Simulation summary

- bixbyite In2O3 [Ia-3], Ga on In's site next to interstitial F: HSE06 (remark: Ga_In–F_i can rearrange into a lower defect; shallow levels aren't counted) lowest stable net charge -1 e